- amorphous Sn68Al18In14 oxide: r2SCAN+rVV10 (remark: a learned potential made the glass) κ_min (Cahill-Pohl, 300 K) 1.0 W/(m K), κ_min (Cahill-Pohl, high-T limit) 1.2 W/(m K), P-wave velocity VP 5.53 km/s, shear wave speed 2.86 km/s
- amorphous Al28.2Ti7.5Mg3.5O60.8: r2SCAN+rVV10 (remark: a learned potential made the glass) κ_min (Cahill-Pohl, 300 K) 1.4 W/(m K), κ_min (Cahill-Pohl, high-T limit) 1.8 W/(m K), P-wave velocity VP 7.55 km/s, shear wave speed 4.07 km/s
- amorphous Hf89Si6Ta5 oxide: r2SCAN+rVV10 (remark: a learned potential made the glass) κ_min (Cahill-Pohl, 300 K) 0.90 W/(m K), κ_min (Cahill-Pohl, high-T limit) 0.99 W/(m K), P-wave velocity VP 4.65 km/s, shear wave speed 2.41 km/s
- amorphous Hf62Mg17Zr15Si6 oxynitride with 11% N: r2SCAN+rVV10 (remark: a learned potential made the glass) κ_min (Cahill-Pohl, 300 K) 0.94 W/(m K), κ_min (Cahill-Pohl, high-T limit) 1.0 W/(m K), P-wave velocity VP 4.86 km/s, shear wave speed 2.61 km/s
- amorphous Si19.2Al18.5O54.9N7.5: r2SCAN+rVV10 (remark: a learned potential made the glass) κ_min (Cahill-Pohl, 300 K) 1.3 W/(m K), κ_min (Cahill-Pohl, high-T limit) 1.6 W/(m K), P-wave velocity VP 7.17 km/s, shear wave speed 4.08 km/s
- amorphous GeSbTeSe (atomic ratio Ge:Sb:Te:Se = 24:43:7:26): r2SCAN+rVV10 (remark: a learned potential made the glass; its conductivities tend to be high) κ_min (Cahill-Pohl, 300 K) 0.32 W/(m K), κ_min (Cahill-Pohl, high-T limit) 0.33 W/(m K), P-wave velocity VP 2.64 km/s, shear wave speed 1.49 km/s
- amorphous Zr50Ti33W17 oxide: r2SCAN+rVV10 (remark: a learned potential made the glass) κ_min (Cahill-Pohl, 300 K) 0.99 W/(m K), κ_min (Cahill-Pohl, high-T limit) 1.1 W/(m K), P-wave velocity VP 5.31 km/s, shear wave speed 2.80 km/s
- amorphous Al26.8Si8.9Ca3.1O61.2: r2SCAN+rVV10 (remark: a learned potential made the glass) κ_min (Cahill-Pohl, 300 K) 1.3 W/(m K), κ_min (Cahill-Pohl, high-T limit) 1.6 W/(m K), P-wave velocity VP 7.00 km/s, shear wave speed 3.97 km/s
- amorphous GeTeSe (atomic ratio Ge:Te:Se = 39:21:40): r2SCAN+rVV10 (remark: a learned potential made the glass; its conductivities tend to be high) κ_min (Cahill-Pohl, 300 K) 0.28 W/(m K), κ_min (Cahill-Pohl, high-T limit) 0.29 W/(m K), P-wave velocity VP 2.39 km/s, shear wave speed 1.30 km/s
- amorphous Sn21.4Ga6.9Hf3.4Si2.8O65.5: r2SCAN+rVV10 (remark: a learned potential made the glass) κ_min (Cahill-Pohl, 300 K) 0.95 W/(m K), κ_min (Cahill-Pohl, high-T limit) 1.1 W/(m K), P-wave velocity VP 5.08 km/s, shear wave speed 2.61 km/s
- amorphous Hf93La7 oxide: r2SCAN+rVV10 (remark: a learned potential made the glass) κ_min (Cahill-Pohl, 300 K) 0.88 W/(m K), κ_min (Cahill-Pohl, high-T limit) 0.97 W/(m K), P-wave velocity VP 4.65 km/s, shear wave speed 2.40 km/s
- amorphous SiN0.075 (density 2.336 g/cm³): r2SCAN+rVV10 (remark: a learned potential made the glass) κ_min (Cahill-Pohl, 300 K) 1.1 W/(m K), κ_min (Cahill-Pohl, high-T limit) 1.3 W/(m K), P-wave velocity VP 7.89 km/s, shear wave speed 4.55 km/s
- amorphous Ta11.6Nb9.3Hf5.4Ge3.6O70.1: r2SCAN+rVV10 (remark: a learned potential made the glass) κ_min (Cahill-Pohl, 300 K) 0.79 W/(m K), κ_min (Cahill-Pohl, high-T limit) 0.85 W/(m K), P-wave velocity VP 4.22 km/s, shear wave speed 2.30 km/s
- amorphous GeSiSeS (atomic ratio Ge:Si:Se:S = 16:24:16:44): r2SCAN+rVV10 (remark: a learned potential made the glass; its conductivities tend to be high) κ_min (Cahill-Pohl, 300 K) 0.34 W/(m K), κ_min (Cahill-Pohl, high-T limit) 0.35 W/(m K), P-wave velocity VP 2.79 km/s, shear wave speed 1.45 km/s
- amorphous Ba19.1Hf10.3Ta8.8O61.8: r2SCAN+rVV10 (remark: a learned potential made the glass) κ_min (Cahill-Pohl, 300 K) 0.58 W/(m K), κ_min (Cahill-Pohl, high-T limit) 0.61 W/(m K), P-wave velocity VP 3.62 km/s, shear wave speed 1.84 km/s
- amorphous GeTeSe (atomic ratio Ge:Te:Se = 44:18:38): r2SCAN+rVV10 (remark: a learned potential made the glass; its conductivities tend to be high) κ_min (Cahill-Pohl, 300 K) 0.31 W/(m K), κ_min (Cahill-Pohl, high-T limit) 0.32 W/(m K), P-wave velocity VP 2.58 km/s, shear wave speed 1.42 km/s